First-principles data

Task: estimate the r2SCAN meta-GGA result for Rh3IrAl4 (Pmmm).
Answer: compression modulus 224 GPa

Q: What does r2SCAN meta-GGA give for ZrPt5P (No. 123)?
A: The compression modulus is 229 GPa.

Q: What does r2SCAN+rVV10 give for Sc2Te3 (No. 12)?
A: The compression modulus is 43 GPa.

Task: estimate the DFT (PBEsol) result for SrH2SnO2BrCl (No. 8).
Answer: compression modulus 28 GPa

Q: What does r2SCAN+rVV10 give for PCl3 (No. 62)?
A: The compression modulus is 9 GPa.

Q: What does r2SCAN meta-GGA give for ZnAl5S8 (No. 216)?
A: The compression modulus is 93 GPa.

Q: What does r2SCAN meta-GGA give for K2CdTiO4 (No. 82)?
A: The compression modulus is 46 GPa.

Task: estimate the SevenNet-l3i5 (machine-learned potential) result for ordered Zr1.5Ti0.5B (No. 8).
Answer: compression modulus 123 GPa